First-principles data

Task: estimate the GGA-PBE result for orthorhombic SrPbNd4O8 [Amm2, No. 38].
Answer: conventional cell volume (Z = 2) 469.6 Å³ and volume per atom 16.77 Å³

Q: What does N12 give for monoclinic RhAl3 [C2/c, No. 15]?
A: The cell volume is 229.8 Å³ and the number of formula units Z is 4.

Task: estimate the PET-OMAD-S (machine-learned potential) result for Ba3GeN [Pm-3m].
Answer: cell volume (5 atoms) 158.7 Å³

Q: What does Stillinger-Weber (force field) give for zinc-blende ZnSe [F-43m]?
A: The unit-cell volume is 182.2 Å³, the number of atoms in the cell is 8 and the volume per atom is 22.77 Å³.

Task: estimate the r²SCAN result for orthorhombic BaMgS2 [Cmcm, No. 63].
Answer: conventional cell volume 422.0 Å³ and number of formula units Z 4

Q: What does r²SCAN give for CdSc2S4 [Imma]?
A: The cell volume is 597.2 Å³ and the number of formula units Z is 4.

Q: What does GGA-PBEsol give for ZrTiSi4 [Amm2]?
A: The volume of the unit cell is 181.5 Å³ and the number of formula units Z is 2.

Task: estimate the PET-OMat-S (machine-learned potential) result for orthorhombic TiCo6Al6 [Immm, No. 71].
Answer: conventional cell volume (Z = 2) 335.6 Å³

Task: estimate the GGA-PBE result for orthorhombic Ba2SrHf2TiO9 [Cmmm, No. 65].
Answer: volume of the unit cell 423.2 Å³ and number of atoms in the cell 30

Q: What does r²SCAN give for monoclinic VSnS4 [P21/c, No. 14] (remark: doubtful)?
A: The conventional cell volume (Z = 2) is 236.0 Å³.

Task: estimate the r²SCAN result for VMoC [C2/m].
Answer: unit cell volume 420.8 Å³, number of atoms in the cell 36 and volume per atom 11.69 Å³

Task: estimate the GGA-PBEsol result for monoclinic AgTeSe4 [P2/c, No. 13].
Answer: conventional cell volume (12 atoms) 317.0 Å³

Q: What does PET-OMat-S (machine-learned potential) give for orthorhombic Hf3NbO8 [Amm2, No. 38]?
A: The cell volume is 267.7 Å³ and the number of formula units Z is 2.

Q: What does r²SCAN give for tetragonal NaNbO3 [P4mm, No. 99]?
A: The conventional cell volume is 62.36 Å³ and the number of atoms in the cell is 5.

Task: estimate the r²SCAN result for monoclinic TlBa2F7 [P21/c, No. 14].
Answer: unit-cell volume 659.6 Å³ and number of atoms in the cell 40

Q: What does r²SCAN give for monoclinic Na4LiSbO5 [C2/m, No. 12]?
A: The cell volume V is 266.6 Å³ and the number of formula units Z is 2.

Q: What does HSE give for monoclinic NbMoCu2Al4 [C2, No. 5]?
A: The unit cell volume (48 atoms) is 705.0 Å³.

Q: What does MACE-MPA-0 (machine-learned potential) give for tetragonal Ca3HfZrO7 [I4mm, No. 107]?
A: The cell volume (Z = 2) is 345.6 Å³ and the volume per atom is 14.40 Å³.

Q: What does GGA-PBEsol give for tetragonal Ni2Al3 [I4/mmm, No. 139]?
A: The unit cell volume (10 atoms) is 124.8 Å³.

Q: What does MACE-MPA-0 (machine-learned potential) give for Ni5Cu [Cm]?
A: The cell volume (12 atoms) is 132.6 Å³.

Task: estimate the r²SCAN+U result for BaSrMnWO6 [F-43m].
Answer: unit cell volume (Z = 4) 539.6 Å³ and volume per atom 13.49 Å³

Q: What does GGA-PBEsol give for triclinic Cu2BiAlOSe3 [P1, No. 1] (remark: doubtful: it relaxed to a cell whose proportions differ from the given one's by over 8%)?
A: The unit cell volume (8 atoms) is 159.7 Å³.

Task: estimate the r²SCAN result for MgZrF6 [R-3].
Answer: volume of the conventional unit cell (hexagonal axes, 24 atoms) 366.2 Å³ and volume per atom 15.26 Å³

Q: What does rigid-ion Morse (force field) give for tetragonal MgZn2O3 [I-4m2, No. 119]?
A: The unit cell volume is 141.7 Å³ and the number of atoms in the cell is 12.